Calculated properties

CrNiO3 (R-3, No. 148) by r2SCAN+U => unit cell volume (hexagonal axes) 286.2 Å³, number of formula units Z 6
Zr4Ta4SiGe3 (Amm2) by HSE06 => volume of the conventional unit cell (24 atoms) 442.3 Å³, volume per atom 18.43 Å³
NaCs2I (R-3m, No. 166) by HSE06 => unit cell volume (hexagonal axes, 12 atoms) 853.4 Å³
hexagonal Pd2Ge (P-62m) by HISS => unit cell volume (Z = 3) 132.9 Å³
Te3Se3 (Cm, No. 8) by r2SCAN+rVV10 => volume of the conventional unit cell (Z = 2) 414.2 Å³
Sn3SrBr8 (R-3m, No. 166) by r2SCAN+rVV10 => cell volume (hexagonal axes, 36 atoms) 1241 Å³
CaY2Ag2O5 (P21/m) by r²SCAN => unit cell volume (20 atoms) 320.0 Å³
Ta5Cr (P4/mmm) by r2SCAN+rVV10 => volume of the conventional unit cell (6 atoms) 100.8 Å³
In2Y6O (Fm-3m, No. 225) by r²SCAN => volume of the conventional unit cell (Z = 4) 913.0 Å³
PtRuTi (Amm2, No. 38) by r²SCAN => cell volume (Z = 4) 175.9 Å³
ZnCdMg2S4 (R3m, No. 160) by HSE06 => conventional cell volume (hexagonal axes, 24 atoms) 544.2 Å³
CoLiPO4 (Pc, No. 7) by PBE+U => unit cell volume 175.6 Å³, number of atoms in the cell 14